First-principles data

GdClF2 [Cmcm, no. 63] | r2SCAN+SOC | spin magnetization: 1.24 T
Fe6NiRh5 [Immm, no. 71] | r2SCAN+SOC | spin magnetization: 1.89 T
Ni2Pd4Zn [C2/m] | r2SCAN+SOC | spin magnetization: 0.28 T
Co2Ni9Ga [P4/mmm, no. 123] | r2SCAN+SOC | spin magnetization: 0.87 T
VPd5P [P4/mmm, no. 123] | r2SCAN+SOC | spin magnetization: 0.25 T
Fe6CoPd5 [Immm, no. 71] | r2SCAN+SOC | spin magnetization: 1.61 T
Fe9Co7 [Pm-3m, no. 221] | r2SCAN+SOC | spin magnetization: 2.46 T
Fe5Ni4 [I4/mmm, no. 139] | r2SCAN+SOC | spin magnetization: 1.94 T